Calculated properties

r2SCAN meta-GGA run on CuO2Ra (space group No. 63) finished: minimum copper–oxygen bond distance d_min = 1.87 Å, minimum radium–oxygen bond distance d_min = 2.75 Å
r2SCAN meta-GGA run on HfNiZn2 (space group No. 63) finished: minimum nickel–zinc bond distance d_min = 2.42 Å, minimum hafnium–nickel bond distance d_min = 2.58 Å